tetragonal NiCuSn4 [P4/mmm] / HSE12s / unit cell volume (6 atoms): 126.8 Å³ / volume per atom: 21.13 Å³
Ga3AlN4 [C2/m] / SevenNet-l3i5 (machine-learned potential) / unit cell volume: 150.9 Å³ / number of formula units Z: 2 / volume per atom: 9.434 Å³